We ran anisotropic Eliashberg theory in r2SCAN on AcBi2 (C2/m) and found that its anisotropic Eliashberg Tc (r2SCAN) is 1.3 K.

When WPtNi4Si6 (P4mm) is calculated with DFT-PBEsol, the E_form is -0.47 eV per atom.

When Cd substituting for Hf (4-fold site) in Hf3Ge2 (P4/mbm) (1 in 18) is calculated with BEEF-vdW, the electronic DOS in a window of about ±0.4 eV centered on the Fermi energy is 0.554 states/eV per atom.

We ran DFT-r2SCAN on Rh2CdGa (P4/mmm) and found that its n(Rh 4d) per atom summed over filled states is 8.6, its centre of gravity of the occupied Rh 4d states with respect to the Fermi energy is -2.17 eV, its n(Cd 4d) per atom summed over filled states is 9.9, its centre of gravity of the occupied Cd 4d states with respect to the Fermi energy is -8.78 eV, its n(Ga 4s) per atom summed over filled states is 1.1 and its centre of gravity of the occupied Ga 4s states with respect to the Fermi energy is -7.34 eV.

When LaMn3Ti4O12 (Im-3) is calculated with r2SCAN+U, the local magnetic moment on Mn is 4.17 μ_B and the local magnetic moment on Ti is 0.24 μ_B.

We ran r2SCAN shifted to the HSE06 gap with spin–orbit coupling on IOF3 (P212121) and found that its refractive index for 589 nm light polarised parallel to the a-axis is 1.83, its real part of the refractive index for E ∥ b at 589 nm is 1.79 and its refractive index n in the crystallographic c direction at λ = 589 nm is 1.89.

We ran r2SCAN with spin–orbit coupling on conduction-band electrons in CNAS (Ca3Al3NbSi2O14) and found that its thermoelectric power (TEP) at 300 K with doping of 1e+18 per cubic centimetre is -736 μV/K, its thermoelectric power (TEP) at 300 K with doping of 1e+19 per cubic centimetre is -537 μV/K, its thermoelectric power (TEP) at 300 K with doping of 1e+20 per cubic centimetre is -339 μV/K and its thermoelectric power (TEP) at 300 K with doping of 1e+21 per cubic centimetre is -146 μV/K.

When glassy W74B26 (at.%) is calculated with DFT-r2SCAN (remark: a learned potential made the glass), the constant-volume specific heat (harmonic approximation, 500 K) is 0.169 J g⁻¹ K⁻¹ and the constant-volume specific heat (harmonic approximation, 600 K) is 0.172 J g⁻¹ K⁻¹.

When Ge7Si (P-4m2) (+2% uniaxial strain along [100]) is calculated with DFT-PBEsol, the strain energy per atom is 3.281 meV atom⁻¹ and the stress along the uniaxial loading direction (positive for tension) is 2.192 GPa.

We ran MACE-MPA-0 (machine-learned potential) on Sc3Cu2Zn (P4/mmm) and found that its lowest zone-centre optic mode frequency (negative when imaginary) is 90.17 cm^-1.

When MnFe4Al (Pmma) is calculated with DFT-r2SCAN, the shear modulus G is 65 GPa and the E is 167 GPa.

When TaSe2 (R-3m) (+1.12% shear strain between [1-100] and [11-20]) is calculated with SOGGA, the electronic DOS in a window of about ±0.2 eV centered on the Fermi energy is 0.552 states/eV per atom and the average band velocity magnitude at EF is 4.931 10⁵ m/s.

We ran r2SCAN+U+rVV10 on HgMnCl4 (R-3m) and found that its average partial charge on mercury by Bader partitioning is 0.94 e, its average partial charge on manganese by Bader partitioning is 1.46 e and its average partial charge on chlorine by Bader partitioning is -0.60 e.

When TiNbPd4 (Pmmm) is calculated with DFT-r2SCAN, the single-crystal elastic constant C11 is 229 GPa, the single-crystal elastic constant C12 is 202 GPa, the single-crystal elastic constant C13 is 120 GPa, the single-crystal elastic constant C22 is 253 GPa, the single-crystal elastic constant C23 is 174 GPa and the single-crystal elastic constant C33 is 301 GPa.

We ran DFT-HSE06 on Na2Li2RhO4 (C2/m) (remark: doubtful) and found that its calculated bandgap energy is 1.41 eV.

When holes in LaB2C2 (P4/mbm) is calculated with r2SCAN with spin–orbit coupling (remark: The undoped crystal's own electrons and holes change the coefficient by 10 μV/K or more up to 10²¹ per cm³ at 300 K, up to 10²¹ at 600 K and up to 10²¹ at 900 K, and the second set's often at heavier doping and lower temperature too. Those values, of which some even have their sign reversed, hang on the overlap, and on giving electrons and holes the same relaxation time. r2SCAN can close a real gap), the thermoelectric power (TEP) at 600 K with doping of 1e+18 per cubic centimetre is -8 μV/K, the thermoelectric power (TEP) at 600 K with doping of 1e+19 per cubic centimetre is -8 μV/K, the thermoelectric power (TEP) at 600 K with doping of 1e+20 per cubic centimetre is -8 μV/K and the thermoelectric power (TEP) at 600 K with doping of 1e+21 per cubic centimetre is -8 μV/K.

When BaBeAsH (P4/nmm) is calculated with r2SCAN with spin–orbit coupling, the Eg (r2SCAN+SOC) is 1.13 eV.

We ran DFT-r2SCAN on Zr8S13Cl (R3) and found that its magnetization M is 0.00 μB/atom.

We ran DFT-r2SCAN on Sr3MgGe2O8 (P-3m1) and found that its compression modulus is 102 GPa.

When Ba7Ag(BO3)6 (P-1) is calculated with DFT-r2SCAN, the NN B–O separation is 1.36 Å, the NN Ag–O separation is 2.08 Å and the NN Ba–O separation is 2.64 Å.

When LaTiTaO6 (C2) is calculated with DFT-r2SCAN, the n(Ta 5d) per atom summed over filled states is 2.3, the occupied Ta 5d band centre relative to the VBM is -3.40 eV, the n(O 2p) per atom summed over filled states is 4.8 and the occupied O 2p band centre relative to the VBM is -1.90 eV.

When TiVMoCo (P4mm) is calculated with DFT-r2SCAN, the N_3d(EF) of Ti in states/(eV·Ti atom) is 0.51, the N_3d(EF) of V in states/(eV·V atom) is 0.91, the N_4d(EF) of Mo in states/(eV·Mo atom) is 0.68 and the N_3d(EF) of Co in states/(eV·Co atom) is 0.37.

When 2H-copper(I) aluminate is calculated with DFT-HSE06, the calculated bandgap energy is 3.50 eV.

When Cd3Ni2SnO7 (R-3m) is calculated with r2SCAN+U, the maximum local magnetic moment is 1.50 μ_B, the magnetic polarization J is 0.00 T and the energy gain of the FM state over the most stable alternative spin configuration is -80 meV per magnetic atom.